CrCS (Pmn21)
functional: DFT (LDA)
volume of the unit cell: 63.44 Å³
number of formula units Z: 2

K3Na2AuO2Te (P-4m2)
functional: SevenNet-0 (machine-learned potential)
conventional cell volume (9 atoms): 245.4 Å³

Na2Zn3SiAs4 (Pm)
functional: DFT-r2SCAN
volume of the unit cell (10 atoms): 211.7 Å³

monoclinic Hf2SeTe3 (Pm)
functional: DFT-r2SCAN
cell volume V: 187.2 Å³
number of atoms in the cell: 6
volume per atom: 31.19 Å³

monoclinic Zn2Ge2Sb3As (C2)
functional: DFT-PBEsol
conventional cell volume: 426.0 Å³
number of atoms in the cell: 16

tetragonal Ta4N5 (I4/m)
functional: DFT-PBEsol
conventional cell volume (18 atoms): 198.2 Å³
volume per atom: 11.01 Å³

orthorhombic Mg2SeS (Pmc21)
functional: DFT-r2SCAN
conventional cell volume: 194.5 Å³
number of formula units Z: 2
volume per atom: 24.31 Å³

monoclinic BPS2O2 (C2)
functional: MACE-MPA-0 (machine-learned potential)
conventional cell volume: 186.3 Å³
number of formula units Z: 2

monoclinic GdY16ScGa6O36 (Cm)
functional: DFT-r2SCAN
conventional cell volume: 1580 Å³
number of atoms in the cell: 120

monoclinic Mg2PbZnTe4 (Pm)
functional: DFT-HSE06
unit-cell volume: 273.9 Å³
number of formula units Z: 1

tetragonal Ir2Ag (I4/mmm)
functional: optB88-vdW
unit cell volume (Z = 2): 94.42 Å³
volume per atom: 15.74 Å³

tetragonal CuScCl4 (I-4)
functional: DFT-r2SCAN
cell volume (Z = 2): 321.1 Å³
volume per atom: 26.76 Å³

tetragonal ScAu4 (I4/m)
functional: DFT-PBEsol
volume of the conventional unit cell: 172.1 Å³
number of formula units Z: 2

tetragonal Ag2CdNI (P4/mmm)
functional: PET-OMAD-S (machine-learned potential)
unit cell volume (5 atoms): 94.93 Å³

SrPdNiAl5 (Imm2)
functional: DFT-PBEsol
unit cell volume: 286.3 Å³
number of formula units Z: 2

orthorhombic ZrVCo2Si2 (Pmn21)
functional: MACE-MPA-0 (machine-learned potential)
unit cell volume: 162.5 Å³
number of atoms in the cell: 12
volume per atom: 13.54 Å³